Formula	Space group	Functional	Remark	Result
As1 Sb2 Sc4 Te1	Cmmm	HSE06	-	unit cell volume (16 atoms) 383.3 Å³
V2MoCrN4	P-6m2	HSE06	-	unit cell volume (Z = 1) 68.73 Å³
3C-SiC	-	MEAM (force field)	-	unit cell volume (Z = 4) 82.85 Å³
TiIr2	Pnma	r2SCAN+D3(BJ)-ATM	-	unit cell volume (Z = 4) 173.4 Å³; volume per atom 14.45 Å³
B2 NiAl	Pm-3m	vdW-DF3-opt2	-	unit cell volume (Z = 1) 23.73 Å³
Sn1 Ta1 V1	Imma	PBEsol	-	unit cell volume 205.0 Å³; number of formula units Z 4
Cd1 Cu1 Li1 Se4 Si1	I-4	r2SCAN+rVV10	-	unit cell volume 368.6 Å³; number of atoms in the cell 16; volume per atom 23.04 Å³
O6 Sr1 V2	C2/c	r²SCAN	-	unit cell volume 639.2 Å³; number of atoms in the cell 36
Cl4 Sr1 Zn1	I4_1/a	r²SCAN	-	unit cell volume (24 atoms) 609.1 Å³; volume per atom 25.38 Å³
Cd1 Pt2 Sr1 Zn1	I-4m2	PET-OMAD-S (machine-learned potential)	-	unit cell volume 207.4 Å³; number of atoms in the cell 10
Co7 Ti1	Fm-3m	PBEsol	-	unit cell volume (Z = 4) 343.0 Å³
Al3 In1 P3 Sb1	P3m1	r2SCAN+D3(BJ)	-	unit cell volume 188.5 Å³; number of atoms in the cell 8; volume per atom 23.56 Å³
P2 Pd2 Sr1	P4/mmm	LAK	-	unit cell volume (Z = 1) 93.25 Å³
C1 Hf2 N4	P-3m1	PBEsol	-	unit cell volume (7 atoms) 84.96 Å³
S2 Se2 W1 Zr1	P3m1	rev-vdW-DF2	-	unit cell volume (Z = 1) 127.6 Å³
O4 Si1 Sn1	Cmmm	PBEsol	-	unit cell volume 119.4 Å³; number of formula units Z 2
As2 Ga3 In1 P1 Sb1	Pmm2	r2SCAN+D3(BJ)	-	unit cell volume 196.4 Å³; number of formula units Z 1
Mg1 S3 Sn1	C2/c	MACE-MPA-0 (machine-learned potential)	-	unit cell volume 935.7 Å³; number of formula units Z 8
Cr5 Mg1 S8	I-4m2	r²SCAN	-	unit cell volume 516.6 Å³; number of formula units Z 2
Ni2MnGa	Fm-3m	AM05	-	unit cell volume 186.1 Å³; number of atoms in the cell 16
Mg1 Se2	P6_3/mmc	rev-vdW-DF2	doubtful: the cell's symmetry or starting geometry may have kept it from a lower structure	unit cell volume 135.9 Å³; number of atoms in the cell 6; volume per atom 22.65 Å³
CsLiSO3·2H2O	Cm	r²SCAN	-	unit cell volume (24 atoms) 304.3 Å³
Ba3 Ir2 O9	R-3c	r²SCAN	-	unit cell volume (hexagonal axes) 1225 Å³; number of atoms in the cell 84
In1 S4 Sb1 Tl2	P-42c	LDA	-	unit cell volume 413.7 Å³; number of formula units Z 2